First-principles data

formula  space group  functional  result
NbScRa2O6  I4/mmm  DFT (r2SCAN)  unit cell volume (Z = 4) 580.8 Å³; volume per atom 14.52 Å³
TlAsF4  C2  DFT (PBEsol)  unit cell volume (12 atoms) 226.5 Å³
elpasolite cesium sodium lanthanum chloride  -  r2SCAN+rVV10  unit cell volume (Z = 4) 1289 Å³
face-centered cubic titanium  -  DFT (PBEsol)  unit cell volume 66.75 Å³; number of atoms in the cell 4
Cu2CoGeAs3  P21/c  r2SCAN+rVV10  unit cell volume 869.1 Å³; number of atoms in the cell 56
TlHgYMg  Imm2  PET-MAD-S 1.6 (machine-learned potential)  unit cell volume (Z = 2) 190.1 Å³
Pd2ThBaP2  P63/mmc  DFT (r2SCAN)  unit cell volume 267.2 Å³; number of formula units Z 2
Bi2Ge2S5  Pm  r2SCAN+rVV10  unit cell volume (72 atoms) 1672 Å³; volume per atom 23.22 Å³
Mo2La2C3  C2/m  DFT (PBEsol)  unit cell volume (14 atoms) 224.0 Å³
SnAg4  I4/m  DFT (r2SCAN)  unit cell volume 184.7 Å³; number of atoms in the cell 10
rutile GeO2  P42/mnm  rigid-ion Morse (force field)  unit cell volume (6 atoms) 56.42 Å³
CuLa3N3  P4/mmm  DFT (PBEsol)  unit cell volume 120.6 Å³; number of formula units Z 1
Gd2LuScO6  P21/c  DFT (PBE)  unit cell volume 268.0 Å³; number of formula units Z 2
zircon-type calcium chromate  -  DFT (PBEsol)  unit cell volume 324.8 Å³; number of formula units Z 4
Y2Ag4Ga3Si  Amm2  DFT (PBEsol)  unit cell volume 374.3 Å³; number of formula units Z 2
2H-gold  -  hybrid DFT (HSE06)  unit cell volume 35.15 Å³; number of atoms in the cell 2